Crystal	Symmetry	Theory	Result
cubic Al<sub>3</sub>GaN<sub>4</sub>	P-43m, no. 215	GGA-PBE	unit cell volume (8 atoms) 87.37 Å³; volume per atom 10.92 Å³
monoclinic SrMg<sub>5</sub>Se<sub>6</sub>	C2/m, no. 12	GGA-PBEsol	conventional cell volume 523.8 Å³; number of formula units Z 2; volume per atom 21.83 Å³
hexagonal Sc<sub>3</sub>Cu<sub>3</sub>Ge<sub>2</sub>Si	P-62m, no. 189	r²SCAN	volume of the unit cell (9 atoms) 142.6 Å³
monoclinic GaAlNP	Cm, no. 8	GGA-PBE	cell volume V (16 atoms) 248.0 Å³
ZnSnGeO5	Pnnm	r²SCAN	unit cell volume 439.0 Å³; number of formula units Z 4; volume per atom 13.72 Å³
cubic Si<sub>3</sub>Ge<sub>5</sub>	P-43m, no. 215	GGA-PBEsol	unit cell volume (8 atoms) 174.5 Å³
tetragonal BaSnN<sub>2</sub>	I-42d, no. 122	PBEsol+D3(BJ)	unit cell volume (Z = 4) 281.9 Å³
tetragonal Sc<sub>2</sub>NiIn	P4/mmm, no. 123	GGA-PBEsol	volume of the conventional unit cell 73.86 Å³; number of formula units Z 1